Computed values

| formula | symmetry | method | remark | energy of formation [eV per atom] |
|---|---|---|---|---|
| Pt2SiSnSr | P4/nmm, No. 129 | WC | doubtful: it includes the strain energy of another functional's geometry | -0.89 |
| ZrMo3N | P4/mmm | r²SCAN | - | -0.60 |